| crystal | space group | theory | remark | result |
|---|---|---|---|---|
| TiMn4Mo5 | P4/mmm | r²SCAN | doubtful | cell volume V 144.7 Å³; number of atoms in the cell 10 |
| Sn₄WTi | F222, orthorhombic | r²SCAN | - | conventional cell volume (48 atoms) 1023 Å³ |